| compound | symmetry | method | result |
|---|---|---|---|
| HfTa2Si3C6 | P3m1, No. 156 | MACE-MPA-0 (machine-learned potential) | volume of the unit cell 152.6 Å³; number of formula units Z 1 |
| InVB2O6 | R-3, No. 148 | PBE | volume of the unit cell (hexagonal axes) 300.7 Å³; number of formula units Z 3 |
| NbPF | P-6m2, No. 187 | PBE+D3(BJ) | volume of the unit cell (6 atoms) 92.42 Å³ |
| Cd5SeTe4 | Cm, No. 8 | PBE | volume of the unit cell 698.0 Å³; number of formula units Z 2 |
| Al5P3BiSb | R3m, No. 160 | HSE06 | volume of the unit cell (hexagonal axes, Z = 3) 725.7 Å³ |
| Nb2Ti3Ge3 | I4/m, No. 87 | r²SCAN | volume of the unit cell (Z = 4) 515.5 Å³ |
| Sn3Sc4O12 | P-1, No. 2 | r²SCAN | volume of the unit cell (19 atoms) 220.4 Å³ |
| Ca2Sn | Pnma | r²SCAN | volume of the unit cell (12 atoms) 385.4 Å³; volume per atom 32.12 Å³ |
| cubic CsMgPO4·6H2O | - | r²SCAN | volume of the unit cell 1006 Å³; number of formula units Z 4; volume per atom 10.06 Å³ |
| NiSi2 | Fm-3m | GFN1-xTB (tight binding) | volume of the unit cell (Z = 4) 179.4 Å³ |
| BaCa2SeO6 | R-3 | PBE0 | volume of the unit cell (hexagonal axes, 30 atoms) 424.2 Å³ |
| RhLiK2 | Fm-3m, No. 225 | r²SCAN | volume of the unit cell 458.2 Å³; number of atoms in the cell 16 |
| pyrite-type nickel diphosphide | - | SCAN | volume of the unit cell 158.8 Å³; number of atoms in the cell 12 |
| ZnCd2Se3 | I-4m2, No. 119 | PET-OMAD-S (machine-learned potential) | volume of the unit cell 313.3 Å³; number of formula units Z 2 |
| Ga2IrEu | Cmcm, No. 63 | PBE | volume of the unit cell (Z = 4) 324.0 Å³ |
| dicobalt silicide (Co2Si) | P63/mmc, No. 194 | PET-OMAD-S (machine-learned potential) | volume of the unit cell 61.82 Å³; number of atoms in the cell 6 |